First-principles data

Task: estimate the r²SCAN shifted to the HSE06 gap result for CaYAgSe3 [P21/m].
Answer: calculated energy difference ΔE (absorption onset minus band gap) 0.65 eV, direct absorption onset at α = 10 μm⁻¹ 3.20 eV, α_direct at λ = 589 nm 0.55 per μm and photovoltaic efficiency limit of a 0.5 μm film from direct optical transitions 13.3 %

Task: estimate the DFT-r2SCAN result for MgZn2O3 [Immm].
Answer: formation energy -2.1 eV per atom

Q: What does DFT-r2SCAN give for BaBePuN3 [P2_1/m]?
A: The spin polarisation of the current is 100 %.

Q: What does r²SCAN with spin–orbit coupling give for Ag2MnF6 [P4_2/mnm]?
A: The magneto-crystalline anisotropy energy density K_MCA is -0.053 MJ/m³, the magnetic anisotropy energy (MAE) is -0.044 meV per magnetic atom and the total spin magnetisation (μ₀M_spin) is 0.27 T.

Task: estimate the r²SCAN+rVV10 result for RaFe2Se4 [I4/m].
Answer: principal component of the electric field gradient at the radium site 11.9 ×10²¹ V/m², asymmetry parameter of the electric field gradient at Ra 0.00, principal component of the electric field gradient at the iron site -2.04 ×10²¹ V/m², asymmetry parameter of the electric field gradient at Fe 0.00, principal component of the electric field gradient at the selenium site -10.6 ×10²¹ V/m² and asymmetry parameter of the electric field gradient at Se 0.30

Task: estimate the DFT-r2SCAN result for Sr7Ca5 [Cmmm].
Answer: ρ × λ (worst axis) 82.5 ×10⁻¹⁶ Ω m²

Task: estimate the r²SCAN+rVV10 with HSE06 band edges result for R3m MoS2(0001) on C2/m BaBiO3(20-1).
Answer: valence band step from BaBiO3 to MoS2 -0.629 eV and conduction band step from BaBiO3 to MoS2 0.194 eV

Task: estimate the r²SCAN+rVV10 result for non-crystalline Bi0.1Te0.9O1.95 (remark: a learned potential made the glass).
Answer: dens. 5.874 g cm⁻³, E 47.379 GPa, average cation coordination 4.276, average nearest-neighbor bond length 2.033 Å and formation energy per atom (E_form) -1.116 eV per atom